Computed values

1. tetragonal Ni₆AlGe (P4/mmm): r2SCAN unit cell volume (Z = 1) 88.16 Å³, volume per atom 11.02 Å³
2. cubic CuAuS (Fd3̄m): r2SCAN unit cell volume (48 atoms) 1085 Å³, volume per atom 22.60 Å³
3. rhombohedral Cd₃BeS₃Te (R3m): HSE06 unit cell volume (hexagonal axes, Z = 3) 584.1 Å³
4. monoclinic AlVTe₂O₈ (P2₁/c): PBE+D3 unit cell volume (48 atoms) 621.1 Å³
5. monoclinic KTi₂PbO₆ (C2/c): PBEsol unit cell volume (Z = 4) 629.7 Å³
6. epsilon-Ag₃Sn (Pmmn): PET-OMat-S (machine-learned potential) unit cell volume (8 atoms) 155.7 Å³
7. rhombohedral Hf₃Fe₄Ga (R3̄m): r2SCAN unit cell volume (hexagonal axes, 24 atoms) 341.6 Å³, volume per atom 14.23 Å³
8. Ru2Ni3 (C2/m): HSEsol (remark: doubtful) unit cell volume 120.2 Å³, number of formula units Z 2